r²SCAN+rVV10 run on MgS(100)/MgSc2S4(100), lattice match 2 finished: work of separation = 0.414 J/m^2, shortest nearest-neighbor distance across the interface = 2.51 Å, interface dipole potential step ΔV = -1.11 eV